## ScY6GaN8 [P3m1, no. 156], on the lattice of ScIn6GaN8
DFT-r2SCAN results
calculated smallest direct gap: 2.470 eV

## Li2ClI [I-42d], -3% biaxial strain in the (001) plane
DFT (LDA) results
calculated smallest direct gap: 4.588 eV

## C2H4S2 [Pna21], +1.5% shear strain between [010] and [100]
HSE06+D3 results
remark: doubtful: the cell may not be fully relaxed
calculated smallest direct gap: 3.280 eV
strain energy E_s: 0.099 meV atom⁻¹

## GeSi5 [P3m1], -1.5% biaxial strain in the (0001) plane
DFT-HSE06 results
calculated smallest direct gap: 2.361 eV

## ScSb3Se4Te2, 2D sheet, +3% uniaxial strain in its plane, at right angles to a shortest lattice vector, other dimensions held
DFT (LDA) results
calculated smallest direct gap: 1.152 eV

## MgCdSTe [R3m, no. 160]
BEEF-vdW results
calculated smallest direct gap: 0.791 eV

## Cd3Sn3S4Se2 [C2/m, no. 12]
DFT-HSE06 results
calculated smallest direct gap: 1.030 eV

## BaPbTi2O6 [Pmm2, no. 25]
DFT-HSE06 results
calculated smallest direct gap: 3.406 eV

## Pb3Sn2CdTe6 [C2/m]
DFT-PBEsol results
remark: doubtful: the gap is so narrow that the bands may be crossed or inverted
calculated smallest direct gap: 0.602 eV

## zinc silicate (Zn2SiO4) [I-42d, no. 122], at 7.5 GPa
DFT-r2SCAN results
calculated smallest direct gap: 3.653 eV
experiment: Zn2SiO4 (willemite, R-3) at ambient pressure: band gap = 5.4 eV

## MoN2 [P-6m2], at 4 GPa
DFT-HSE06 results
calculated smallest direct gap: 1.825 eV

## InAlBAs3 [Pmn21, no. 31], on the lattice of InAlBP3
HSE03 results
calculated smallest direct gap: 0.587 eV

## kesterite-type CZTS, at 8 GPa
DFT-HSE06 results
calculated smallest direct gap: 1.719 eV
hole eff. mass (directional harmonic avg.): 0.426 m_e

## CsHgInBr6 [P312, no. 149], on the lattice of CsHgInCl6
HSE12 results
calculated smallest direct gap: 4.061 eV

## C3H3IN2O3 [P21/m, no. 11]
HSE06+D3(BJ) results
calculated smallest direct gap: 3.974 eV

## LiAlPb2O6 [R3, no. 146]
DFT (LDA) results
calculated smallest direct gap: 1.031 eV

## Rb2NaRhI4Br2 [C2/m, no. 12]
HISS results
calculated smallest direct gap: 2.876 eV

## Ba2CaS3 [Immm, no. 71], (100) slab, 4.3 Å film
DFT-HSE06 results
calculated smallest direct gap: 3.127 eV

## CuBC4N4 [P-43m]
DFT-HSE06 results
calculated smallest direct gap: 5.008 eV

## Al2PTaO8 [Cmmm, no. 65]
DFT-HSE06 results
calculated smallest direct gap: 3.131 eV

## C4H8N2OS [P21/c, no. 14], at 4 GPa
HSE06+D3(BJ) results
calculated smallest direct gap: 3.890 eV

## B5PAsSb3 [Imm2, no. 44], at 1 GPa
DFT-HSE06 results
calculated smallest direct gap: 0.699 eV

## SrPbH2O2ClBr [P3m1, no. 156]
DFT-PBEsol results
calculated smallest direct gap: 3.602 eV

## In4Se3S [R3m, no. 160], +2% biaxial strain in the (0001) plane, other dimensions held
DD-r2SCANH results
calculated smallest direct gap: 1.268 eV

## PtCl3I [C2/m, no. 12], -1.2% biaxial strain in the (001) plane
HSE06+D3(BJ) results
calculated smallest direct gap: 1.408 eV

## Pb2SnS3 [Imm2, no. 44], (010) slab, 8.8 Å film
sX-LDA results
calculated smallest direct gap: 0.542 eV

## scheelite-type hafnium germanate, (101) slab, 13.2 Å film
DFT-r2SCAN results
calculated smallest direct gap: 4.208 eV

## CdBeZn2S4 [P3m1], +2.25% shear strain between [1-100] and [0001]
HISS+SOC results
calculated smallest direct gap: 3.422 eV

## TiCo2NiSi2 [Pmn21, no. 31], (100) slab, 3.6 Å film
HISS results
calculated smallest direct gap: 0.259 eV

## BeZnI3Br [P1, no. 1]
rev-vdW-DF2 results
calculated smallest direct gap: 3.107 eV

## RuAl2 [Fddd, no. 70]
GW (G0W0@HSE06) results
calculated smallest direct gap: 1.697 eV

## YInGe2O7 [C2, no. 5], +2% biaxial strain in the (001) plane
DFT-HSE06 results
calculated smallest direct gap: 4.575 eV